- orthorhombic Cd11In in Amm2: r²SCAN unit cell volume (Z = 2) 538.3 Å³
- monoclinic BiGeSbO5 in Cc: r2SCAN+rVV10 unit cell volume 460.8 Å³, number of formula units Z 4, volume per atom 14.40 Å³
- cubic NiGeTe in P2_13: r²SCAN unit cell volume (12 atoms) 222.7 Å³, volume per atom 18.56 Å³
- KNaH2Te2 in Pm: MACE-MPA-0+D3(BJ) (machine-learned potential) (remark: doubtful: it relaxed to a cell whose proportions differ from the given one's by over 8%) unit cell volume 158.1 Å³, number of formula units Z 1, volume per atom 26.35 Å³
- cubic LaCu5 in F-43m: vdW-DF-C09 unit cell volume (24 atoms) 348.8 Å³, volume per atom 14.53 Å³
- orthorhombic Ba2OI2 in Ibam: MACE-MPA-0+D3(BJ) (machine-learned potential) unit cell volume 709.8 Å³, number of atoms in the cell 20
- hexagonal CoAg in P-6m2: CHGNet 0.3.0 (machine-learned potential) unit cell volume (Z = 1) 29.69 Å³
- brucite (Mg(OH)2): GGA-PBEsol unit cell volume (Z = 1) 39.35 Å³, volume per atom 7.870 Å³
- orthorhombic CeNiSi4 in Cmcm: GGA-PBEsol unit cell volume 377.8 Å³, number of formula units Z 4
- monoclinic ordered In0.8Al0.2Sb0.4P0.6 in Cm: r2SCAN+D3(BJ) unit cell volume (20 atoms) 551.9 Å³
- monoclinic HgSe6S2 in C2: r2SCAN+rVV10 unit cell volume (Z = 2) 455.2 Å³, volume per atom 25.29 Å³
- Ta5Ag in C2/m: HSE06 unit cell volume (12 atoms) 216.1 Å³, volume per atom 18.01 Å³
- cubic AgCu2Sn in F-43m: GGA-PBE unit cell volume 263.7 Å³, number of formula units Z 4, volume per atom 16.48 Å³
- BaPdIn2 in Cmcm: optPBE-vdW unit cell volume (16 atoms) 465.0 Å³, volume per atom 29.06 Å³
- Zr2TiCo6Ge3 in Immm: PET-OMat-S (machine-learned potential) unit cell volume (24 atoms) 323.0 Å³
- trigonal Na2TiF6 in P-31m: mBEEF unit cell volume 114.3 Å³, number of formula units Z 1
- rhombohedral InAl4P3Bi2 in R3m: GGA-PBEsol unit cell volume (hexagonal axes) 767.6 Å³, number of formula units Z 3
- trigonal B6P2AsSb3 in P3m1: PBEsol+D3(BJ) unit cell volume 179.1 Å³, number of formula units Z 1
- tetragonal Mg4Sb2Se in P4/mmm: PET-OMat-S (machine-learned potential) unit cell volume 191.5 Å³, number of atoms in the cell 7, volume per atom 27.36 Å³
- monoclinic ordered Rb0.25K0.5Na0.25Cl in P2/m: rSCAN unit cell volume 240.3 Å³, number of atoms in the cell 8
- pyrite-type OsS2 in Pa-3: PET-MAD (a learned potential that was trained on r2SCAN), at its own relaxed structure and not DFT's unit cell volume 179.5 Å³, number of formula units Z 4
- LaPO4 in I41/a: r²SCAN unit cell volume 297.0 Å³, number of atoms in the cell 24, volume per atom 12.37 Å³
- rhombohedral Rb3Al2GaBi3H3 in R3: MACE-MPA-0 (machine-learned potential) unit cell volume (hexagonal axes) 1032 Å³, number of formula units Z 3
- rhombohedral KNa2Au3P2 in R-3m: r²SCAN unit cell volume (hexagonal axes) 558.9 Å³, number of atoms in the cell 24
- antifluorite Mg2Sn in Fm-3m: LAK unit cell volume (12 atoms) 319.1 Å³
- tetragonal TaVO4 in I4_1md: r2SCAN+U unit cell volume (24 atoms) 266.4 Å³
- tetragonal CsZn4BiAs2 in P4/mmm: LDA unit cell volume (8 atoms) 188.6 Å³
- MnPS3 in C2/m: r2SCAN+rVV10 (remark: not the ground state) unit cell volume (Z = 4) 411.4 Å³
- monoclinic InSCl in P2_1/m: PET-OMat-S+D3(BJ) (machine-learned potential) (remark: doubtful: it relaxed to a cell whose proportions differ from the given one's by over 8%) unit cell volume (6 atoms) 155.8 Å³, volume per atom 25.97 Å³
- cubic ordered Al0.25In0.75N in Pm-3m: HSE06 unit cell volume 92.79 Å³, number of atoms in the cell 8
- orthorhombic HfNb5InSb in Pmm2: r²SCAN unit cell volume (8 atoms) 152.2 Å³
- pyrite IrTe2: PET-MAD-S 1.6 (machine-learned potential) unit cell volume (12 atoms) 278.0 Å³